Simulation summary

r2SCAN with HSE06 band edges gives C on O's site in Li2HfO3 (C2/c) (site 8f at 0.23 0.42 0.51) (remark: further charges may be stable) an emission FWHM at 300 K for electron capture in charge state +4 of 0.92 eV.
DD-RSH-CAM predicts that a vacant oxygen site in B-Nb2O5 (C2/c, #15) (site 8f at 0.11 0.45 0.97) (remark: further charges may be stable) has a spectral width of the emission at T = 300 K (h⁺ capture, initial q = +1) of 0.76 eV.
DD-RSH-CAM predicts that P vacancy in CdSiP2 (I-42d) (remark: further charges may be stable) has a spectral width of the emission at T = 300 K (h⁺ capture, initial q = -1) of 0.27 eV.
r2SCAN with HSE06 band edges gives fluorine at the oxygen position in Sr3MoO6 (P21/c, #14) (site 4e at 0.4 0.24 0.06) (remark: further charges may be stable) a spectral width of the emission at T = 300 K (h⁺ capture, initial q = 0) of 0.66 eV.
r2SCAN+rVV10 with HSE06 band edges gives a cadmium antisite on the cesium site in hexagonal CsCdBr3 a spectral width of the emission at T = 300 K (h⁺ capture, initial q = 0) of 0.59 eV.
r2SCAN with HSE06 band edges predicts that a lithium self-interstitial in LiScO2 (I41/amd, #141) (remark: further charges may be stable) has a spectral width of the emission at T = 300 K (h⁺ capture, initial q = 0) of 0.65 eV.
r2SCAN with HSE06 band edges gives a vacant silicon site in Na5Pr4Si4O16F (I-4, #82) a spectral width of the emission at T = 300 K (h⁺ capture, initial q = -4) of 0.62 eV.
r2SCAN+rVV10 with HSE06 band edges predicts that oxygen at the arsenic position in chalcopyrite-ordered In0.5Ga0.5As (remark: further charges may be stable) has a spectral width of the emission at T = 300 K (h⁺ capture, initial q = -1) of 0.28 eV.
r2SCAN with HSE06 band edges gives interstitial S in Mg4CdS5 (I-4m2) an emission FWHM at 300 K for electron capture in charge state +1 of 0.40 eV.
r2SCAN+rVV10 with HSE06 band edges predicts that Cs vacancy in CsYCdSe3 (Cmcm) (remark: further charges may be stable) has an emission FWHM at 300 K for electron capture in charge state 0 of 0.52 eV.
r2SCAN with HSE06 band edges predicts that lithium at the zinc position in SrZnO2 (Pnma, #62) (remark: further charges may be stable) has an emission FWHM at 300 K for electron capture in charge state 0 of 0.52 eV.
HSE predicts that a silicon self-interstitial in beta-Si3N4 (P63/m, #176) has an emission FWHM at 300 K for electron capture in charge state +2 of 0.56 eV.